Crystal & Space group & Theory & Result \\
\hline
monoclinic Hf$_{2}$ON$_{2}$ & P2$_{1}$/m, No. 11 & DFT (r2SCAN) & electron effective mass for density of states calculations 1.1 m_0; conduction band effective density of states N$_{c}$ at 300 K 3.1e+19 per cm³; E$_{CB2}$ − E$_{CB1}$ 0.44 eV; hole effective mass m$_{p}$* 0.43 m_0; hole density-of-states effective mass 1.4 m_0; valence band effective density of states N$_{v}$ at 300 K 4e+19 per cm³ \\
monoclinic FeBiO$_{3}$ & C2/m, No. 12 & r²SCAN+U & electron effective mass for density of states calculations 6.1 m_0; conduction band effective density of states N$_{c}$ at 300 K 3.8e+20 per cm³; gap to the next-higher conduction band in the same spin channel 0.05 eV; hole effective mass m$_{p}$* 1.8 m_0; hole density-of-states effective mass 2.4 m_0; valence band effective density of states N$_{v}$ at 300 K 9.2e+19 per cm³ \\
cubic TiNpK$_{2}$O$_{6}$ & Fm-3m, No. 225 & DFT (r2SCAN) & electron effective mass for density of states calculations 6.9 m_0; conduction band effective density of states N$_{c}$ at 300 K 4.6e+20 per cm³; gap to the next-higher conduction band in the same spin channel 0.00 eV; hole density-of-states effective mass 42 m_0; valence band effective density of states N$_{v}$ at 300 K 6.7e+21 per cm³; energy offset ΔE to the next same-spin valence band 0.27 eV \\
orthorhombic Ag$_{8}$GeS$_{6}$ & Pna2$_{1}$, No. 33 & DFT (r2SCAN) & electron effective mass for density of states calculations 0.21 m_0; conduction band effective density of states N$_{c}$ at 300 K 2.4e+18 per cm³; E$_{CB2}$ − E$_{CB1}$ 0.89 eV; hole effective mass m$_{p}$* 2.5 m_0; hole density-of-states effective mass 2.1 m_0; valence band effective density of states N$_{v}$ at 300 K 7.7e+19 per cm³ \\